Simulation summary

DFT (r2SCAN) gives TaZnGa (Amm2) an average net Bader charge per Ta atom of 0.60 e, an average net Bader charge per Zn atom of -0.26 e and an average net Bader charge per Ga atom of -0.34 e.
DFT (r2SCAN) predicts that SrCaGe (Pnma) has an average atomic basin volume of strontium from Bader analysis of 23.1 Å^3, an average atomic basin volume of calcium from Bader analysis of 16.4 Å^3 and an average atomic basin volume of germanium from Bader analysis of 52.1 Å^3.
phonons alone in r2SCAN, at 300 K gives LaZnAl₃ (I4mm) (spin-orbit: if heavy) an intrinsic (phonon-limited) resistivity ρ_e-ph at T = 300 K (r²SCAN plus SOC correction, if any) of 25.68 uOhm cm and an electron mean free path λ (300 K) of 11.1 nm.
HSE06 with spin–orbit coupling predicts that p-type carriers in Zn₂SnGeP₄ (I-4) has a Seebeck coefficient S at T = 300 K and doping concentration 1e+18 cm⁻³ of 510 μV/K, a Seebeck coefficient S at T = 300 K and doping concentration 1e+19 cm⁻³ of 315 μV/K, a Seebeck coefficient S at T = 300 K and doping concentration 1e+20 cm⁻³ of 146 μV/K and a Seebeck coefficient S at T = 300 K and doping concentration 1e+21 cm⁻³ of 42 μV/K.
DFT (r2SCAN) predicts that Sc₂Ir₅GeSi₂ (P4/mbm) has an average atomic basin volume of scandium from Bader analysis of 9.9 Å^3, an average atomic basin volume of iridium from Bader analysis of 20.4 Å^3, an average atomic basin volume of germanium from Bader analysis of 13.5 Å^3 and an average atomic basin volume of silicon from Bader analysis of 8.2 Å^3.
HSEsol predicts that In₅As₃S₃ (Pmm2) has a computed smallest direct gap of 0.97 eV, a computed band gap with SOC of 0.95 eV, a crystal density of 4.86 g/cm³ and an energy above the lowest-energy combination of other phases of 45 meV atom⁻¹.
r2SCAN+rVV10 gives PuI₃Br (Imma) a computed smallest direct gap of 0.38 eV and a computed band gap with SOC of 0.34 eV.
r2SCAN+rVV10 with HSE06 band edges predicts that a nitrogen atom occupying a selenium lattice site in ordered WSe₀.₅S₁.₅ (Pm) has an acceptor ionization energy (0/1-) of 0.09 eV and a (0/1-) charge transition level below the CBM of 1.44 eV.
r2SCAN+D3(BJ) predicts that C₁₆H₁₂N₈Se₂ (P-1) has a V/N of 11 Å³/atom.
DFT (r2SCAN) predicts that Na₅AuP₂ (P6₃/mmc) (remark: has imaginary modes; without LO-TO splitting) has a highest Γ-point phonon frequency of 353 cm^-1.
r2SCAN+rVV10 gives Ba₃Bi₆GeSe₁₃ (P2₁/m) an electric field gradient V_zz at Ge of -0.62 ×10²¹ V/m², an EFG asymmetry parameter η at the Ge site of 0.86, a size of the Ge NMR quadrupolar coupling C_Q of 2.95 MHz and a position of the highest-frequency peak in the germanium NQR spectrum of 0.462 MHz.
r2SCAN+rVV10 predicts that Ba₃AlS₄Br (Pnma) (remark: without LO-TO splitting) has a highest Γ-point phonon frequency of 499 cm^-1.